orthorhombic Co2MoRu in Pmm2, #25 was studied in r2SCAN, where its plasma frequency ωp equals 3.71 eV, its Fermi-surface rms average of vF equals 2.93 ×10⁵ m/s, its ρ0λ product equals 11.5 ×10⁻¹⁶ Ω m², its ωp,min equals 3.48 eV, its Drude plasma energy (maximum over directions) equals 3.95 eV and its resistivity–mean free path product along the best axis equals 9.94 ×10⁻¹⁶ Ω m².
Within r2SCAN, cubic InNiScZn in F-43m, #216 is found to have a plasma frequency ωp of 4.31 eV, a Fermi-surface rms average of vF of 5.16 ×10⁵ m/s and a ρ0λ product of 14.1 ×10⁻¹⁶ Ω m².
Within r2SCAN, monoclinic AlSr5 in C2/m, #12 is found to have a plasma frequency ωp of 1.88 eV, a Fermi-surface rms average of vF of 2.91 ×10⁵ m/s, a ρ0λ product of 48.8 ×10⁻¹⁶ Ω m², an ωp,min of 1.12 eV, a Drude plasma energy (maximum over directions) of 2.60 eV and a resistivity–mean free path product along the best axis of 33.0 ×10⁻¹⁶ Ω m².
tetragonal HfNi7P2 in I4/mmm, #139 was studied in r2SCAN, where its plasma frequency ωp equals 3.53 eV, its Fermi-surface rms average of vF equals 3.81 ×10⁵ m/s, its ρ0λ product equals 15.9 ×10⁻¹⁶ Ω m², its ωp,min equals 2.44 eV, its Drude plasma energy (maximum over directions) equals 3.96 eV and its resistivity–mean free path product along the best axis equals 12.2 ×10⁻¹⁶ Ω m².